Calculated properties

As₃Cl₂LiO₄ (Cc, no. 9) | HSE | calculated least direct gap: 4.36 eV
tetragonal palladium oxide | PET-OMAD-S (machine-learned potential) | bulk modulus: 167 GPa
vacancy-ordered double perovskite Cs2SnCl6 (Fm-3m) | r²SCAN | density: 3.44 g/cm³ | cohesive energy: 3.18 eV/atom
ordered Nb₀.₇₅Ta₀.₂₅N (P6̄m2, no. 187) | AM05 | volume: 10 Å³/atom
CaF₈Sn₃ (Ia3̄, no. 206) | HSE | calculated least direct gap: 4.67 eV | calculated band gap with spin-orbit coupling: 4.65 eV
spinel cadmium indium sulfide | GGA-PBEsol (remark: doubtful) | static permittivity: 13; vs measured: static permittivity 17
tin(II) phosphite (R3, no. 146) | r2SCAN+rVV10 | energy of formation: -1.6 eV/atom
K2SrBr3Cl (Pmc21) | HSE | calculated band gap: 5.5 eV
CHfNb₂ (P6₃/mmc, no. 194) | PET-MAD-S 1.6 (machine-learned potential) | energy of formation: -0.4 eV/atom
rock-salt barium sulfide (Fm3̄m, no. 225), P = 4 GPa | PBE0 | calculated smallest direct gap: 3.827 eV; vs measured: BaS (NaCl structure, Fm-3m) at ambient pressure: smallest direct gap 3.94 eV (2 K, at X)
BrIO₄Ta₂ (Amm2, no. 38) | r2SCAN+rVV10 | density: 7.27 g/cm³ | energy above competing phases: 2 meV/atom | cohesive energy: 6.33 eV/atom
ordered Rb₀.₅K₀.₅H (P4/mmm, no. 123) | HSE06@PBE | calculated band gap: 3.8 eV